Crystal; Space group; Method; Result
orthorhombic BaSr2SnSe4; Imma; r2SCAN+rVV10; "bulk over shear modulus 1.76; longitudinal sound speed 4.06 km/s; transverse sound speed 2.31 km/s; mean sound speed 2.57 km/s; Debye temperature 243 K; minimum lattice thermal conductivity 0.49 W/(m K)"
orthorhombic RuPt4NiAl4; Amm2; LDA; "density of states within about 0.2 eV of the Fermi level 0.511 states/eV per atom; largest spin moment on one atom 0.000 μB"